Calculated properties

Within r²SCAN+rVV10, La3GeSb in #63 is found to have an enthalpy of formation of -1.02 eV atom⁻¹.
Within DFT-r2SCAN, Y12Ni6Pb in Im-3 is found to have an enthalpy of formation of -0.37 eV atom⁻¹.